{"compound": "monoclinic Nd₄Mg₃Co₂", "space_group": "P2/m", "method": "r2SCAN+DMFT at 600 K with a fixed double counting", "change in resistivity ρ on lowering the assumed scattering rate from Γ to Γ/10 [%]": 81}
{"compound": "triclinic Li₄SnPbI₈", "space_group": "P1̄", "method": "r2SCAN", "calculated band-gap energy [eV]": 2.41}
{"compound": "NaLiZnTe2", "space_group": "P3m1", "system": "+3% biaxial strain in the (0001) plane", "method": "GLLB-SC", "hole effective mass (harmonic mean over directions) [m_0]": 0.448}
{"compound": "tetragonal V₁₄Cr", "space_group": "P4₂/mnm", "method": "r2SCAN", "V 3d electron count per atom (filled states)": 4.0, "occupied V 3d band center relative to the Fermi level [eV]": -1.47, "Cr 3d electron count per atom (filled states)": 5.2, "occupied Cr 3d band center relative to the Fermi level [eV]": -1.76}
{"compound": "monoclinic vanadium(IV) carbonate", "space_group": "P2₁/c", "method": "r2SCAN+U", "ΔE_hull [meV/atom]": 53, "calculated density [g/cc]": 2.89}
{"compound": "IrSiS", "space_group": "P21/c", "system": "electrons", "method": "r2SCAN+SOC", "remark": "The undoped crystal's own electrons and holes change the coefficient by 10 μV/K or more up to 10¹⁸ per cm³ at 900 K, and the second set's often at heavier doping and lower temperature too. Those values hang on the gap, and on giving electrons and holes the same relaxation time. r2SCAN usually makes a gap too narrow. HSE06 gives these bands a gap of 1.75 eV", "maximum PF/τ at room temperature [×10¹⁰ W/(m K² s)]": 18, "maximum PF/τ at 600 K [×10¹⁰ W/(m K² s)]": 35, "maximum PF/τ at 900 K [×10¹⁰ W/(m K² s)]": 46}
{"compound": "monoclinic Fe₅Pt₃", "space_group": "C2/m", "method": "r2SCAN", "calculated density [g/cc]": 13.2}
{"compound": "Ga2GeSb", "space_group": "I-42d", "method": "r2SCAN+rVV10", "Ga 4s electron count per atom (filled states)": 1.1, "occupied Ga 4s band center relative to the Fermi level [eV]": -6.31, "Ga 4p electron count per atom (filled states)": 2.0, "Ge 4s electron count per atom (filled states)": 1.3, "occupied Ge 4s band center relative to the Fermi level [eV]": -8.23, "Ge 4p electron count per atom (filled states)": 2.8}
{"compound": "monoclinic Sc₂GeTe₄", "space_group": "C2/m", "method": "r2SCAN+SOC", "remark": "The undoped crystal's own electrons and holes change the coefficient by 10 μV/K or more up to 10¹⁹ per cm³ at 600 K and up to 10²⁰ at 900 K, and the second set's often at heavier doping and lower temperature too. Those values, of which some even have their sign reversed, hang on the gap, and on giving electrons and holes the same relaxation time. r2SCAN usually makes a gap too narrow. HSE06 gives these bands a gap of 0.66 eV", "σ/τ (undoped, best-conducting axis, 300 K) [×10¹⁸ per Ω m s]": 0.0033, "σ/τ (undoped, best-conducting axis, 600 K) [×10¹⁸ per Ω m s]": 0.27, "σ/τ (undoped, best-conducting axis, 900 K) [×10¹⁸ per Ω m s]": 1.5, "relaxation-time-normalized conductivity at room temperature (undoped, second-highest principal value) [×10¹⁸ per Ω m s]": 0.0022, "relaxation-time-normalized conductivity at 600 K (undoped, second-highest principal value) [×10¹⁸ per Ω m s]": 0.22, "relaxation-time-normalized conductivity at 900 K (undoped, second-highest principal value) [×10¹⁸ per Ω m s]": 1.4}
{"compound": "rhombohedral CuAuF₆", "space_group": "R3̄", "method": "HSE06", "optical dielectric constant": 7.62, "real part of the refractive index": 2.76, "birefringence Δn": 0.170, "normal-incidence reflectance below the band gap": 0.219, "α_el [Å³ per formula unit]": 17.1}
{"compound": "CaU2O7", "space_group": "R-3m", "method": "r2SCAN", "⟨q_Bader⟩(Ca) [e]": 1.63, "⟨q_Bader⟩(U) [e]": 3.02, "⟨q_Bader⟩(O) [e]": -1.09}
{"compound": "cubic Cs₃(BH₄)(B₁₂H₁₂)", "space_group": "P23", "method": "r2SCAN", "remark": "has imaginary modes", "softest phonon mode frequency (negative if unstable) [cm⁻¹]": -79, "maximum phonon frequency [cm⁻¹]": 2646}